We ran r2SCAN, harmonic on Na2 Nb1 O6 V1 (R3, #146) and found that its r2SCAN ratio of the top to the bottom of the first phonon gap (1 if gapless) is 1.05, its ZPVE (r²SCAN) is 68.3 meV atom⁻¹ and its r2SCAN vibrational entropy at 298 K is 192 J/(mol K). We ran a learned potential, harmonic, at constant volume, on a structure that the potential relaxed and DFT didn't on Ca3MgGe3Si2O14 (P321) and found that its MLIP harmonic C_V(298 K) is 398 J/(mol K). We ran PBEsol+DMFT at 600 K on La1 O4 Sr1 Ti1 (I4mm, #107) (double counting: following, kelvin: 600) and found that its magnetic-ion character at the poorer band edge in DMFT, set to 0 if gapless or if a wide band determines the gap is 0.0 % and its electronic heat capacity coefficient by DMFT is 24.5 mJ/(mol K²). When Ge1 Mg2 O6 Si1 (R3, #146) is calculated with PBEsol, the mean high-frequency relative permittivity is 3.398, the directionally averaged linear coefficient of thermal expansion (CTE) at 300 K is 7.033 ppm/K, the α_⊥c(300 K) is 6.150 ppm/K, the α_c at 300 K is 8.799 ppm/K, the Grüneisen parameter at 300 K is 1.299 and the C_P(T = 300 K) is 171.0 J/(mol K). We ran a learned potential, harmonic, at constant volume, on a structure that the potential relaxed and DFT didn't on K2Ag3InTe4 (P42/mcm) (element: K) and found that its MLIP harmonic C_V(298 K) is 245 J/(mol K). When Al1 H6 Mg1 Mn1 (F4̄3m, #216) is calculated with PBEsol, harmonic, the PBEsol first phonon gap edge ratio (upper/lower, 1 if gapless) is 1.09, the harmonic ZPVE at the GGA-PBEsol level is 150.0 meV atom⁻¹, the PBEsol vibrational entropy S_vib at 298 K is 95.4 J/(mol K) and the harmonic lattice specific heat at 298 K computed with the PBEsol functional is 110.7 J/(mol K). We ran PBEsol on FeB-type TiSi (Pnma) and found that its wavenumber of the lowest-lying optical phonon at the Brillouin zone centre (negative if imaginary) is 170.4 cm-1, its directionally averaged linear coefficient of thermal expansion (CTE) at 300 K is 7.671 ppm/K, its Grüneisen parameter at 300 K is 1.474, its C_P(T = 300 K) is 42.72 J/(mol K) and its absolute entropy at 298.15 K is 39.80 J/(mol K). In experiments on it, the linear thermal expansion coefficient is 8.8 10⁻⁶/K (293 to 643 K), the heat capacity is 45.4 J/(mol K) (298 K) and the standard entropy is 49 J/(mol K) (orthorhombic, 298 K). We ran PET-OMAD-S (machine-learned potential) on Pd and found that its directionally averaged linear coefficient of thermal expansion (CTE) at 300 K is 13.07 ppm/K, its Grüneisen parameter at 300 K is 2.966, its C_P(T = 300 K) is 24.66 J/(mol K) and its absolute entropy at 298.15 K is 35.59 J/(mol K). Experimentally, it has a linear thermal expansion coefficient of 11.8 10⁻⁶/K (273 to 373 K), a Grüneisen parameter of 2.23 (fcc, 298 K, from expansion, compressibility and heat capacity), a heat capacity of 26.1 J/(mol K) (fcc, 298 K) and a standard entropy of 8.9 cal/(mol K) (298 K). When Cu2 La1 Lu1 (Fm3̄m, #225) is calculated with PBEsol, harmonic, the PBEsol first phonon gap edge ratio (upper/lower, 1 if gapless) is 1, the harmonic ZPVE at the GGA-PBEsol level is 16.0 meV atom⁻¹ and the PBEsol vibrational entropy S_vib at 298 K is 196.0 J/(mol K). We ran PET-OMAD-S (machine-learned potential) on SiSn (P3m1) and found that its absolute entropy at 298.15 K is 65.14 J/(mol K). When Cs1 Mg1 Te3 Y1 (Cmcm, #63) (element: Cs) is calculated with PBEsol, harmonic, the PBEsol first phonon gap edge ratio (upper/lower, 1 if gapless) is 1.36, the harmonic ZPVE at the GGA-PBEsol level is 20.7 meV atom⁻¹, the PBEsol vibrational entropy S_vib at 298 K is 276.0 J/(mol K), the phonon band centre of the Cs sublattice (DFT-PBEsol) is 47 cm-1, the Cs-sublattice mean force constant with the PBEsol functional is 19 N/m and the 1D u_rms (Cs, 0 K, PBEsol) is 0.0545 Å. When SnIr2Se3 (Pm) (element: Sn) is calculated with a learned potential, harmonic, at constant volume, on a structure that the potential relaxed and DFT didn't, the MLIP harmonic C_V(298 K) is 140.4 J/(mol K). We ran r2SCAN+rVV10, harmonic on Zn2(Se2O4)(SeO3) (P1) and found that its r2SCAN ratio of the top to the bottom of the first phonon gap (1 if gapless) is 1.09, its ZPVE (r²SCAN) is 62.3 meV atom⁻¹ and its r2SCAN vibrational entropy at 298 K is 295 J/(mol K). When O4 V1 Y1 (I4₁/amd, #141) is calculated with PBEsol, the wavenumber of the lowest-lying optical phonon at the Brillouin zone centre (negative if imaginary) is 87.93 cm-1, the directionally averaged linear coefficient of thermal expansion (CTE) at 300 K is 3.804 ppm/K, the Grüneisen parameter at 300 K is 0.662, the C_P(T = 300 K) is 111.78 J/(mol K) and the absolute entropy at 298.15 K is 115.56 J/(mol K). Experiment gives it a linear thermal expansion coefficient of 7.3 10⁻⁶/K and a heat capacity of 104 J/(mol K) (single crystal, 300 K). When skutterudite BaRu₄Sb₁₂ is calculated with PBEsol, quasi-harmonic to first order, at constant pressure, with the electrons' part, if any, the heat capacity at constant pressure at 300 K by PBEsol is 418 J/(mol K). We ran a learned potential, quasi-harmonic to first order, at constant pressure, on a structure that the potential relaxed and DFT didn't on Cu1 Hg2 Mg3 Sr3 (P6̄2m, #189) and found that its C_p at 300 K (MLIP) is 228.6 J/(mol K). We ran a learned potential, harmonic, at constant volume, on a structure that the potential relaxed and DFT didn't on H2 Ni1 Ta1 (Cmcm, #63) (element: H) and found that its MLIP harmonic C_V(298 K) is 51.2 J/(mol K). We ran LDA on zincblende BeTe and found that its directionally averaged linear coefficient of thermal expansion (CTE) at 300 K is 7.066 ppm/K, its Grüneisen parameter at 300 K is 0.871, its C_P(T = 300 K) is 40.86 J/(mol K) and its absolute entropy at 298.15 K is 51.60 J/(mol K). As measured, it has a linear thermal expansion coefficient of 7.66 10⁻⁶/K (zinc blende, 300 K). When KAuS2 (P4/mbm) (element: K) is calculated with PBEsol, harmonic, the PBEsol first phonon gap edge ratio (upper/lower, 1 if gapless) is 1.33, the harmonic ZPVE at the GGA-PBEsol level is 32.5 meV atom⁻¹, the PBEsol vibrational entropy S_vib at 298 K is 144.0 J/(mol K), the phonon band centre of the K sublattice (DFT-PBEsol) is 102 cm-1, the K-sublattice mean force constant with the PBEsol functional is 25 N/m and the 1D u_rms (K, 0 K, PBEsol) is 0.0677 Å. When antifluorite Rb2S (Fm-3m) is calculated with PET-OMAD-S (machine-learned potential), the wavenumber of the lowest-lying optical phonon at the Brillouin zone centre (negative if imaginary) is 79.76 cm-1, the directionally averaged linear coefficient of thermal expansion (CTE) at 300 K is 31.21 ppm/K, the Grüneisen parameter at 300 K is 1.614, the C_P(T = 300 K) is 76.59 J/(mol K) and the absolute entropy at 298.15 K is 143.40 J/(mol K). When Rb2S (Fm-3m) is measured, the standard entropy is 134 J/(mol K) (cubic, 298 K). We ran PBEsol, quasi-harmonic to first order, at constant pressure, with the electrons' part, if any on Ac1 P12 Ru4 (Im3̄, #204) and found that its heat capacity at constant pressure at 300 K by PBEsol is 364 J/(mol K). When B2 PdBe (Pm-3m) is calculated with PBEsol, the directionally averaged linear coefficient of thermal expansion (CTE) at 300 K is 10.81 ppm/K, the Grüneisen parameter at 300 K is 1.922, the C_P(T = 300 K) is 43.62 J/(mol K) and the absolute entropy at 298.15 K is 48.06 J/(mol K). When HfSnTe4 (I-4) is calculated with PBEsol, the wavenumber of the lowest-lying optical phonon at the Brillouin zone centre (negative if imaginary) is 26.42 cm-1, the directionally averaged linear coefficient of thermal expansion (CTE) at 300 K is 11.18 ppm/K, the Grüneisen parameter at 300 K is 0.436, the C_P(T = 300 K) is 146.58 J/(mol K) and the absolute entropy at 298.15 K is 315.78 J/(mol K). When Ag1 S2 Y1 (R3m, #160) (element: Ag) is calculated with PBEsol, harmonic, the PBEsol first phonon gap edge ratio (upper/lower, 1 if gapless) is 1.1, the harmonic ZPVE at the GGA-PBEsol level is 31.0 meV atom⁻¹, the PBEsol vibrational entropy S_vib at 298 K is 151.2 J/(mol K), the harmonic lattice specific heat at 298 K computed with the PBEsol functional is 93.2 J/(mol K) and the phonon band centre of the Ag sublattice (DFT-PBEsol) is 61 cm-1. When Be2 F8 Li1 Na3 (P2₁/c, #14) (element: Li) is calculated with a learned potential, harmonic, at constant volume, on a structure that the potential relaxed and DFT didn't, the MLIP harmonic C_V(298 K) is 272 J/(mol K). We ran r2SCAN+rVV10, harmonic on Cs1 N2 V1 (Fd3̄m, #227) and found that its r2SCAN ratio of the top to the bottom of the first phonon gap (1 if gapless) is 1.29, its ZPVE (r²SCAN) is 62.0 meV atom⁻¹ and its r2SCAN vibrational entropy at 298 K is 102.0 J/(mol K). We ran a learned potential, harmonic, at constant volume, on a structure that the potential relaxed and DFT didn't on B3 K1 O5 (C2/c, #15) and found that its MLIP harmonic C_V(298 K) is 121.5 J/(mol K). Measurements on K2B6O10 (phase not stated) find a heat capacity of 261.92 J/(mol K) (single crystal, 298.15 K, from enthalpy measurements). When NiAs-type NiS is calculated with PET-OMAD-S (machine-learned potential), the absolute entropy at 298.15 K is 64.80 J/(mol K). When NiS (α) is measured, the standard entropy is 53 J/(mol K). When ZnCd3S4 (P-43m) is calculated with PET-OMAD-S (machine-learned potential), the directionally averaged linear coefficient of thermal expansion (CTE) at 300 K is 4.773 ppm/K, the Grüneisen parameter at 300 K is 0.555, the C_P(T = 300 K) is 184.56 J/(mol K) and the absolute entropy at 298.15 K is 275.68 J/(mol K). When Ga3 P2 Sb1 (I4̄m2, #119) is calculated with PBEsol, the wavenumber of the lowest-lying optical phonon at the Brillouin zone centre (negative if imaginary) is 62.32 cm-1, the directionally averaged linear coefficient of thermal expansion (CTE) at 300 K is 5.780 ppm/K, the Grüneisen parameter at 300 K is 0.740, the C_P(T = 300 K) is 136.38 J/(mol K) and the absolute entropy at 298.15 K is 184.08 J/(mol K). We ran a learned potential, harmonic, on a structure that the potential relaxed and DFT didn't on Er3Ni2Al2Si2 (Amm2) and found that its edge ratio ν_high/ν_low of the lowest-lying vibrational band gap predicted by an ML potential (1 for a gapless spectrum) is 1.09, its zero-point energy from a machine-learned potential is 36.2 meV atom⁻¹ and its vibrational entropy at 298 K from a machine-learning potential is 274.5 J/(mol K). We ran r2SCAN+rVV10, harmonic on As1 Pd1 Rh1 (P4/nmm, #129) and found that its r2SCAN ratio of the top to the bottom of the first phonon gap (1 if gapless) is 1, its ZPVE (r²SCAN) is 29.0 meV atom⁻¹ and its r2SCAN vibrational entropy at 298 K is 110.7 J/(mol K).